Simulation summary

At the hybrid DFT (HSE06) level, FeLaSr₂O₆ (space group Fm3̄m) (remark: not the ground state) shows a cell volume of 561.6 Å³ and a number of formula units Z of 4.
At the DFT (LDA) level, Nb₂SnO₆ (space group C2/c) shows a cell volume (Z = 4) of 449.2 Å³.
According to DFT (PBEsol), Cd₃MgTeSe₃ (space group P1) has a cell volume of 233.6 Å³ and a number of formula units Z of 1.
At the r2SCAN+rVV10 level, Be₄MgTe₄S (space group P3m1) shows a cell volume of 225.2 Å³ and a number of atoms in the cell of 10.
According to hybrid DFT (HSE06), CdCuTeI (space group P3m1) has a cell volume (4 atoms) of 130.2 Å³.
According to DFT (r2SCAN), PbZnY (space group P6₃/mmc) has a cell volume of 289.2 Å³ and a number of atoms in the cell of 12.
At the DFT (r2SCAN) level, V4TcRu (space group Cmmm) shows a cell volume of 159.6 Å³, a number of formula units Z of 2 and a volume per atom of 13.30 Å³.
According to DFT (r2SCAN), InPtTiLi (space group P4/nmm) has a cell volume (8 atoms) of 133.0 Å³.